{"compound": "monoclinic La₂ZnAl₂", "space_group": "C2/m", "method": "r²SCAN", "elastic constant (C44) [GPa]": 49.8, "elastic constant (C55) [GPa]": 15.8, "elastic constant (C66) [GPa]": 34.9, "elastic constant (C15) [GPa]": -6.0, "elastic constant (C25) [GPa]": 1.7, "elastic constant (C35) [GPa]": -0.4}